{"compound": "rhombohedral La3YO6", "space_group": "R-3, No. 148", "method": "r²SCAN", "valence-band hole effective mass within the ab plane [m₀]": 6.2, "hole effective mass along the c axis [m₀]": 16}
{"compound": "BaMnO3", "space_group": "P-6m2", "method": "r2SCAN+U", "valence-band hole effective mass within the ab plane [m₀]": 3.5, "hole effective mass along the c axis [m₀]": 8.8}
{"compound": "triclinic GaV2O5", "space_group": "P-1, No. 2", "method": "r2SCAN+U", "m_h* (∥ a) [m₀]": 7.6}
{"compound": "monoclinic GaSbI", "space_group": "C2/m, No. 12", "method": "r2SCAN+rVV10", "hole eff. mass (11° from a) [m₀]": 0.12, "valence-band hole effective mass at an angle of 11° to the reciprocal axis c* [m₀]": 0.65, "hole effective mass along the b axis [m₀]": 0.77}
{"compound": "rhombohedral Ce5Y2O13", "space_group": "R3m, No. 160", "method": "r²SCAN", "valence-band hole effective mass within the ab plane [m₀]": 4.8}
{"compound": "LiHoS2", "space_group": "R-3m", "method": "r²SCAN", "valence-band hole effective mass within the ab plane [m₀]": 2.2, "hole effective mass along the c axis [m₀]": 0.45}
{"compound": "rhombohedral Tl4ErY3S8", "space_group": "R-3m, No. 166", "method": "r2SCAN+rVV10", "valence-band hole effective mass within the ab plane [m₀]": 0.61, "hole effective mass along the c axis [m₀]": 0.20}
{"compound": "triclinic C18H12N4", "space_group": "P-1, No. 2", "method": "r2SCAN+rVV10", "effective mass of holes at an angle of 19° to [1−1−1] [m₀]": 0.32, "effective mass of holes at an angle of 5° to [111] [m₀]": 3.0}
{"compound": "C36H24N6O8S4Zn2", "space_group": "P-1", "method": "r2SCAN+rVV10", "m_h* (∥ a) [m₀]": 4.1}
{"compound": "monoclinic MgMn2Ge4O12", "space_group": "C2, No. 5", "method": "r2SCAN+U", "valence-band hole effective mass at an angle of 8° to the reciprocal axis c* [m₀]": 2.9, "hole eff. mass (8° from a) [m₀]": 13, "hole effective mass along the b axis [m₀]": 15}
{"compound": "tetragonal C8H24FeGe4N2S10", "space_group": "I-4, No. 82", "method": "r2SCAN+rVV10", "valence-band hole effective mass within the ab plane [m₀]": 2.5}
{"compound": "monoclinic BaLaMnN4", "space_group": "P21/m, No. 11", "method": "r²SCAN", "hole effective mass along [101] [m₀]": 1.9, "hole effective mass along the b axis [m₀]": 2.0, "effective mass of holes at an angle of 15° to [10−1] [m₀]": 21}
{"compound": "hexagonal ordered WTe1.5Se0.5", "space_group": "P-6m2, No. 187", "method": "r2SCAN+rVV10", "valence-band hole effective mass within the ab plane [m₀]": 0.50, "hole effective mass along the c axis [m₀]": 24}
{"compound": "Ag2V2O7", "space_group": "C2/c", "method": "r²SCAN", "hole effective mass along the b axis [m₀]": 1.4, "effective mass of holes at an angle of 7° to [10−1] [m₀]": 6.7, "effective mass of holes at an angle of 21° to [101] [m₀]": 14}
{"compound": "monoclinic Ca2GeSe4", "space_group": "P21, No. 4", "method": "r2SCAN+rVV10", "hole effective mass along the b axis [m₀]": 0.76, "valence-band hole effective mass at an angle of 8° to the reciprocal axis c* [m₀]": 1.9, "hole eff. mass (8° from a) [m₀]": 2.8}
{"compound": "monoclinic Li2BeB2O5", "space_group": "C2/c, No. 15", "method": "r²SCAN", "valence-band hole effective mass at an angle of 16° to the reciprocal axis c* [m₀]": 2.9, "hole eff. mass (16° from a) [m₀]": 9.3, "hole effective mass along the b axis [m₀]": 10}
{"compound": "monoclinic Rb2ScPuS4", "space_group": "P2/m, No. 10", "method": "r2SCAN+rVV10", "m_h* (∥ a) [m₀]": 12, "hole effective mass along the b axis [m₀]": 32}
{"compound": "KNaZnH4", "space_group": "P21/m", "method": "r²SCAN", "hole effective mass along the b axis [m₀]": 1.3, "hole eff. mass (5° from a) [m₀]": 2.0, "valence-band hole effective mass at an angle of 5° to the reciprocal axis c* [m₀]": 29}
{"compound": "monoclinic C9H14BrNO", "space_group": "Cc, No. 9", "method": "r2SCAN+rVV10", "effective hole mass m_h along the reciprocal axis a* [m₀]": 6.7, "hole effective mass along the c axis [m₀]": 19, "hole effective mass along the b axis [m₀]": 22}
{"compound": "tetragonal MgBeSi2P4", "space_group": "I-4, No. 82", "method": "r²SCAN", "valence-band hole effective mass within the ab plane [m₀]": 0.66, "hole effective mass along the c axis [m₀]": 0.63}
{"compound": "trigonal CaMg5Sb4", "space_group": "P-3m1, No. 164", "method": "r2SCAN+rVV10", "valence-band hole effective mass within the ab plane [m₀]": 0.86, "hole effective mass along the c axis [m₀]": 0.13}
{"compound": "YAg2ScO4", "space_group": "P-3m1", "method": "r²SCAN", "valence-band hole effective mass within the ab plane [m₀]": 1.7, "hole effective mass along the c axis [m₀]": 4.9}
{"compound": "tetragonal ordered NaI0.2Br0.8", "space_group": "I4/mmm, No. 139", "method": "r2SCAN+rVV10", "valence-band hole effective mass within the ab plane [m₀]": 0.95}
{"compound": "monoclinic KEuW2O8", "space_group": "C2/c, No. 15", "method": "r²SCAN", "hole effective mass at 2 degrees from the direction perpendicular to the bc plane [m₀]": 6.2, "hole effective mass along the b axis [m₀]": 11, "hole effective mass m_h* at 2° from [001] [m₀]": 13}
{"compound": "ZnTi(SO4)3", "space_group": "R3c", "method": "r²SCAN", "valence-band hole effective mass within the ab plane [m₀]": 46, "hole effective mass along the c axis [m₀]": 12}
{"compound": "monoclinic Be2As2O7", "space_group": "C2/c, No. 15", "method": "r²SCAN", "hole effective mass along the b axis [m₀]": 3.3, "effective mass of holes at an angle of 14° to [10−1] [m₀]": 10, "effective mass of holes at an angle of 3° to [101] [m₀]": 10}
{"compound": "ScTaSi2O8", "space_group": "I-4m2", "method": "r²SCAN", "valence-band hole effective mass within the ab plane [m₀]": 1.9, "hole effective mass along the c axis [m₀]": 6.3}
{"compound": "rhombohedral RbTlCl3", "space_group": "R-3, No. 148", "method": "r2SCAN+rVV10", "valence-band hole effective mass within the ab plane [m₀]": 1.0, "hole effective mass along the c axis [m₀]": 1.4}
{"compound": "orthorhombic AgCuVO4", "space_group": "Pnma, No. 62", "method": "r²SCAN", "m_h* (∥ a) [m₀]": 4.1, "hole effective mass along the b axis [m₀]": 8.5, "hole effective mass along the c axis [m₀]": 8.5}
{"compound": "monoclinic Ac(CN2)I", "space_group": "P21/m, No. 11", "method": "r²SCAN", "hole effective mass along the b axis [m₀]": 0.51, "m_h* (∥ a) [m₀]": 0.82}
{"compound": "Na3PmAc2Te6", "space_group": "C2/m", "method": "r2SCAN+rVV10", "effective mass of holes at an angle of 20° to [10−1] [m₀]": 0.49, "hole effective mass along the b axis [m₀]": 1.8, "effective mass of holes at an angle of 22° to [101] [m₀]": 1.9}
{"compound": "Ca2AlRuO6", "space_group": "P4/mmm", "method": "r²SCAN", "valence-band hole effective mass within the ab plane [m₀]": 1.6, "hole effective mass along the c axis [m₀]": 0.89}